Pd2CuAl3 (space group P4/mmm) was studied in r2SCAN, where its absorptive part of the interband relative permittivity at 0.5 eV equals 40, its absorptive part of the interband relative permittivity at 0.75 eV equals 32, its absorptive part of the interband relative permittivity at 1 eV equals 19, its absorptive part of the interband relative permittivity at 1.25 eV equals 15, its absorptive part of the interband relative permittivity at 1.5 eV equals 11 and its absorptive part of the interband relative permittivity at 2 eV equals 9.6.
TcCuO4 (space group Cmcm) was studied in r2SCAN, where its band gap pressure coefficient equals 14.3 meV/GPa, its computed V(dE_g/dV) equals -0.55 eV, its computed hydrostatic deformation potential of the lowest direct gap (dE/d ln V) equals 0.65 eV and its bulk modulus B equals 38.5 GPa.
Within r2SCAN, RuCoMo2 (space group I4/mmm) is found to have a NN Mo–Co separation of 2.68 Å and a NN Mo–Ru separation of 2.68 Å.
An antimony-for-tellurium substitution in TeSeO4 (space group Cc) (growth conditions most conducive to defect formation) was studied in r2SCAN with HSE06 band edges (remark: further charges may be stable), where its formation energy ΔE_f with the Fermi level at the center of the bandgap equals 0.30 eV.
ZnSmCsTe3 (space group Cmcm) was studied in r2SCAN+rVV10, where its average atomic basin volume of cesium from Bader analysis equals 39.2 Å3, its average atomic basin volume of samarium from Bader analysis equals 19.6 Å3, its average atomic basin volume of zinc from Bader analysis equals 16.7 Å3 and its average atomic basin volume of tellurium from Bader analysis equals 47.6 Å3.
A neutral vacant copper site in TiCu3LiTe4 (space group P-43m) (36-atom supercell, referenced to the pure elements) was studied in r2SCAN+SOC (remark: doubtful: it includes the strain energy of another functional's geometry), where its defect formation enthalpy ΔH_f equals 0.75 eV.
Within LAK, the (1 1 0) face of zinc telluride (slab thickness = 8.6 Å) is found to have a surface electron affinity of 3.00 eV. As measured, ZnTe (zincblende, F-43m) has a surface electron affinity of 3.53 eV.
Within r2SCAN, Pd8Mn2Te (space group Immm) is found to have an E_form of -0.30 eV per atom.
The (10-10) face of Sb2As (space group P-3m1) was studied in r2SCAN+rVV10 (remark: perhaps lowered by a distortion), where its γ_surf equals 0.50 J/m².
ZnLiKP2O7 (space group Pmc21) was studied in r2SCAN, where its O 2p PDOS per atom integrated over occupied states equals 5.1 and its barycentre of the filled part of the O 2p band referenced to the valence band edge E_v equals -2.74 eV.
Co3TmB2 (space group P6/mmm) was studied in r2SCAN, where its Curie–Weiss temperature excluding 4f moments equals 77 K.
Sn2Cl3F (space group C2/m) was studied in HSE06, where its computed band gap E_g equals 3.26 eV.
Within r2SCAN, Al5RhY (space group P4/mmm) is found to have a NN Rh–Al separation of 2.52 Å, a nearest-neighbour Al–Al distance of 2.68 Å and a NN Y–Al separation of 3.00 Å.
diamond(111) covered by Ta2Ni was studied in r2SCAN, where its interfacial energy γ equals 2.28 J/m².
Bi6Ba5O18 (space group R3) was studied in r2SCAN, where its middle principal plasma frequency normalised by the highest equals 1, its α_sol (flat surface) equals 73 %, its daylight transmittance at a film thickness of 10 nm equals 77 %, its localized surface plasmon resonance quality factor −ε_1/ε_2 at 633 nm equals 0.00, its reflectance R at λ = 633 nm equals 12 % and its polarised reflectance contrast ΔR at 633 nm equals 7 points.
Within r2SCAN, TiCu3CsS4 (space group P21/m) is found to have an average electron effective mass of 4.10 m_0.
Pb on Bi's site in Bi3Ga5O12 (space group Ia-3d) was studied in r2SCAN with HSE06 band edges, where its (0/+) defect level above the top of the valence band equals 1.19 eV, its donor ionization energy (0/+) equals 3.22 eV, its acceptor ionization energy (-/0) equals 1.21 eV and its (-/0) defect level below the bottom of the conduction band equals 3.20 eV.
MgS/Zn0.4375Cd0.5625S on GaAs(001) was studied in HSE06+SOC, where its conduction band step from MgS to Zn0.4375Cd0.5625S equals -1.116 eV, its valence band step from Zn0.4375Cd0.5625S to MgS equals -0.909 eV, its computed bandgap of MgS equals 4.534 eV and its computed bandgap of Zn0.4375Cd0.5625S equals 2.510 eV.
InNiAgF6 (space group P-31c) was studied in r2SCAN+U, where its one-dimensional r.m.s. amplitude of vibration of silver atoms at 0 K equals 0.047 Å, its one-dimensional r.m.s. amplitude of vibration of nickel atoms at 0 K equals 0.045 Å, its one-dimensional r.m.s. amplitude of vibration of indium atoms at 0 K equals 0.040 Å and its one-dimensional r.m.s. amplitude of vibration of fluorine atoms at 0 K equals 0.068 Å.
niobium tetrafluoride (space group I4/mmm) (uniaxial strain ∥ [100]: -1%) was studied in rVV10, where its lowest optical phonon frequency at Γ (imaginary shown as negative) equals 95.22 1/cm.
Within HSE06, ThNBr (space group P4/nmm) is found to have an electronic contribution to the dielectric constant of 5.61, an optical index n of 2.37, a n_max − n_min of 0.160, an electronic zero-frequency reflectivity R(0) of 0.165 and an electronic dipole polarizability of 9.19 Å³ per formula unit.
Within r2SCAN+U, LiCdMoF6 (space group P-31c) is found to have an energy above the convex hull of 3 meV per atom and a calculated density of 4.74 g/cm3.
Within r2SCAN+U, GaCoAg2F7 (space group Imma) is found to have a magnetic moment per atom of 0.00 μB/atom.
Within r2SCAN, Cu4ZrYSi4 (space group P4/mmm) is found to have an unscreened Drude plasma frequency ħω_p of 4.13 eV, a lowest plasmon excitation energy of 17.11 eV, a localized surface plasmon resonance quality factor −ε_1/ε_2 at 633 nm of 0.00, a solar absorptance α_s (opaque) of 43 %, a visible light transmission (VLT) through a 10 nm film of 22 % and a hyperbolic spectral bandwidth Δ(ħω) of 0.00 eV.
Within rev-vdW-DF2, NbZrHf2S8 (space group P3m1) (at 2 GPa) is found to have a V/N of 20.3 Å3/atom.
Within r2SCAN, SmFeAl4 (space group Pmma) is found to have a V/N of 17.6 Å3/atom.
Within r2SCAN with HSE06 band edges, a hydrogen interstitial in IrRhHf2As2 (space group Pm) (growth conditions most conducive to defect formation) is found to have a formation energy ΔE_f with the Fermi level at the center of the bandgap of 1.48 eV.
Within r2SCAN, AgSbTe (space group C2/m) is found to have a V/N of 29.6 Å3/atom.
Within r2SCAN, Pb2TeO5 (space group C2/c) is found to have a one-dimensional r.m.s. amplitude of vibration of lead atoms at 298 K of 0.102 Å, a one-dimensional r.m.s. amplitude of vibration of tellurium atoms at 298 K of 0.072 Å and a one-dimensional r.m.s. amplitude of vibration of oxygen atoms at 298 K of 0.107 Å.
CuAu-ordered InGaP2 (space group P-4m2) was studied in r2SCAN, where its rate of change of band-gap energy with temperature at 300 K equals -0.38 meV/K, its zero-point renormalisation (ZPR) of E_g equals -79 meV, its vibrational correction to the energy gap at 300 K including zero-point motion equals -151 meV, its change in band gap from 0 to 300 K equals -72 meV and its average electronic permittivity ε_el equals 9.70.
Within r2SCAN+rVV10 shifted to the HSE06 gap, PuNa2Br6 (space group Pnnm) is found to have a RI (long-wavelength limit) of 1.87, an electronic contribution to the dielectric constant of 3.49, an optical constant n at 589 nm of 1.99, a birefringence Δn at long wavelengths of 0.057, a birefringence Δn at 589 nm of 0.133 and a photon energy hν at the 1 per micron onset of direct absorption of 2.20 eV.
Within r2SCAN, the (100) surface of cubic LaAlO3 (space group Pm-3m) (ending in half a plane of LaO over AlO2) is found to have an occupied surface-state energy relative to the VBM of 0.17 eV, an empty surface state depth below E_C of 0.81 eV and a scalar surface stress ½ Tr f (positive if tensile) of 0.5 N/m.